tetragonal GeHgSTe (P4/mmm) by DFT (PBE) -> conventional cell volume 100.5 Å³, number of formula units Z 1, volume per atom 25.14 Å³
tetragonal nickel oxide (P4<sub>2</sub>/mmc) by HSE06 hybrid DFT -> conventional cell volume (4 atoms) 38.77 Å³
Y5N (R-3m) by PET-OMAD-S (machine-learned potential) -> conventional cell volume (hexagonal axes, Z = 3) 457.4 Å³, volume per atom 25.41 Å³
monoclinic Sn<sub>2</sub>GeSiO<sub>8</sub> (C2/m) by DFT (PBEsol) -> conventional cell volume 248.6 Å³, number of formula units Z 2
tetragonal DyIrInGa<sub>4</sub> (P4/mmm) by SevenNet-l3i5 (machine-learned potential) -> conventional cell volume (Z = 1) 135.2 Å³
RuB2 (Pmmn) by r2SCAN meta-GGA -> conventional cell volume (Z = 2) 53.87 Å³, volume per atom 8.978 Å³
monoclinic Rb<sub>2</sub>PbCl<sub>4</sub>F<sub>2</sub> (C2/m) by r2SCAN+rVV10 -> conventional cell volume 452.2 Å³, number of formula units Z 2, volume per atom 25.12 Å³
orthorhombic nickel germanate (Pnma) by r2SCAN+U -> conventional cell volume (Z = 4) 298.8 Å³
β-tin Ge (I41/amd) by HSE06 hybrid DFT -> conventional cell volume (4 atoms) 74.40 Å³, volume per atom 18.60 Å³
rhombohedral Ni<sub>4</sub>Au (R-3m) by HSE06 hybrid DFT (remark: doubtful: the cell isn't fully relaxed) -> conventional cell volume (hexagonal axes, Z = 3) 194.5 Å³
β′-AgZn (Pm-3m) by r2SCAN+D3(BJ)-ATM -> conventional cell volume (2 atoms) 30.65 Å³, volume per atom 15.33 Å³
trigonal magnesium bismuthide by DFT (PBE) -> conventional cell volume (Z = 1) 143.2 Å³
monoclinic MoTiSiGe<sub>3</sub> (C2) by DFT (PBEsol) -> conventional cell volume (12 atoms) 177.2 Å³, volume per atom 14.76 Å³
hexagonal SiGe (P6<sub>3</sub>/mmc) by DFT (PBE) -> conventional cell volume 73.55 Å³, number of formula units Z 2, volume per atom 18.39 Å³
tetragonal Sc<sub>2</sub>RhIn (P4/mmm) by r2SCAN meta-GGA -> conventional cell volume (4 atoms) 78.32 Å³, volume per atom 19.58 Å³
CsHgSbCl6 (P312) by TPSSh -> conventional cell volume 336.2 Å³, number of atoms in the cell 9
Ge2Si (I4/mcm) by r2SCAN+SOC -> conventional cell volume 212.3 Å³, number of formula units Z 4
Cs₂HgPtF₆ (Fm3̄m) by r2SCAN meta-GGA -> conventional cell volume 868.4 Å³, number of formula units Z 4
TaPtRhZn (I-4m2) by HSE06 hybrid DFT -> conventional cell volume 118.5 Å³, number of formula units Z 2
Lu3IrO (R-3c) by SevenNet-0 (machine-learned potential) -> conventional cell volume (hexagonal axes) 556.5 Å³, number of formula units Z 6
HfNi12Zn2Ga (P4/mmm) by r2SCAN meta-GGA -> conventional cell volume 183.0 Å³, number of atoms in the cell 16
Ba2Nb2O7 (C2/m) by MACE-MPA-0 (machine-learned potential) -> conventional cell volume (22 atoms) 466.2 Å³
trigonal CaZn<sub>7</sub>O<sub>8</sub> (P3m1) by r2SCAN meta-GGA -> conventional cell volume 198.2 Å³, number of formula units Z 1, volume per atom 12.39 Å³
Na<sub>2</sub>MgGaF<sub>7</sub> weberite by r2SCAN meta-GGA -> conventional cell volume 533.7 Å³, number of formula units Z 4, volume per atom 12.13 Å³
tetragonal ZrZn (P4/mmm) by r2SCAN meta-GGA -> conventional cell volume (Z = 1) 36.70 Å³, volume per atom 18.35 Å³
hexagonal Mg<sub>2</sub>In (P-62m) by r2SCAN meta-GGA -> conventional cell volume 202.7 Å³, number of formula units Z 3
cubic Ge<sub>3</sub>P<sub>4</sub> (P-43m) by HSE06 hybrid DFT -> conventional cell volume 141.4 Å³, number of atoms in the cell 7
hexagonal YGaO<sub>3</sub> (P6<sub>3</sub>cm) by r2SCAN meta-GGA -> conventional cell volume 368.7 Å³, number of formula units Z 6
monoclinic Na<sub>2</sub>InAlSe<sub>2</sub>S<sub>2</sub> (C2) by DFT (PBEsol) -> conventional cell volume (16 atoms) 412.3 Å³
beta-tin silicon (I4<sub>1</sub>/amd) by PET-OMAD-S (machine-learned potential) -> conventional cell volume (4 atoms) 60.18 Å³
NpO2I (P21/m) by r2SCAN+rVV10 -> conventional cell volume (Z = 2) 179.8 Å³, volume per atom 22.48 Å³
Ti8C3N4 (P4332) by r2SCAN meta-GGA -> conventional cell volume (Z = 4) 624.0 Å³, volume per atom 10.40 Å³